Calculated properties

Compound  Method  Remark  Result
Si48H28C18N6 glass (1.951 g/cm3)  r2SCAN+rVV10  a learned potential made the glass  elastic modulus 76.951 GPa; bond length averaged over all bonds 2.085 Å; ΔE_f 0.051 eV atom⁻¹; pressure P -2.319 GPa
C40Si25N19H16 glass (2.214 g/cm3)  r2SCAN+rVV10  a learned potential made the glass  elastic modulus 148.957 GPa; mean coordination number 3.388; bond length averaged over all bonds 1.714 Å; ΔE_f -0.080 eV atom⁻¹; pressure P -2.632 GPa
C57H43 glass (1.752 g/cm3)  r2SCAN+rVV10  a learned potential made the glass  elastic modulus 105.749 GPa; mean coordination number 3.351; bond length averaged over all bonds 1.450 Å; ΔE_f 0.111 eV atom⁻¹; pressure P 5.749 GPa